Mn₂AlCr₃S₈ [R3̄m]; r²SCAN; calculated Eg: 1.46 eV
Bi4V2O11 [P21/c]; r²SCAN; elastic modulus c11: 120 GPa; elastic modulus c12: 19.8 GPa; elastic modulus c13: 26.7 GPa; elastic modulus c22: 113 GPa; elastic modulus c23: 9.1 GPa; elastic modulus c33: 107 GPa
V2Ga5 [P4/mbm]; r²SCAN; total magnetic moment per atom: 0.00 μB per atom
NaTcPO₅ [P321]; HSE; cell volume per atom: 13.1 Å^3/atom
Mg₃Cu₄Ga₂ [C2/m]; r²SCAN; avg. Bader vol. (Mg): 6.7 Å³; avg. Bader vol. (Cu): 20.4 Å³; avg. Bader vol. (Ga): 20.9 Å³
Ga4Ru3O12 [P21/c]; r²SCAN; highest magnetic moment on any atom: 0.91 μB; saturation magnetisation μ_0M_s: 0.00 T; spin polarization ratio at the Fermi energy (absolute value): 0.00 %
CdIr₂Se₄ [Fd3̄m]; r²SCAN; ΔEf: -0.48 eV per atom
Cr₂Pd₉Ag [P4/mmm]; r²SCAN; elastic modulus c11: 206 GPa; elastic modulus c12: 145 GPa; elastic modulus c13: 146 GPa; elastic modulus c33: 203 GPa; elastic modulus c44: 77.3 GPa; elastic modulus c66: 81.7 GPa